DFT results

Calculations on SiO$_{2}$(amorphous)/HfO$_{2}$(largely crystalline) with a layer of 50% Ac–50% Ge mixed oxide with r2SCAN (remark: a learned potential made the glass) yield a Vth change of -0.442 V, a thickness gain of 3.012 Å and a formation energy per cation from the crystalline oxide of -0.364 eV.
Calculations on SiO$_{2}$(amorphous)/HfO$_{2}$(largely crystalline) with a layer of 75% Y–25% Tl mixed oxide with r2SCAN (remark: a learned potential made the glass) yield a Vth change of -0.614 V, a thickness gain of 2.607 Å and a formation energy per cation from the crystalline oxide of -0.244 eV.